RbOH in P2_1/m; HSE06 hybrid DFT; calculated band gap: 4.93 eV